DFT results

B1 aluminium nitride, ε_biax = -3.6% in the (001) plane
functional: DFT-r2SCAN
E(ε) − E(0): 39.13 meV atom⁻¹
average in-plane stress (σxx + σyy)/2 (tensile > 0): -22.87 GPa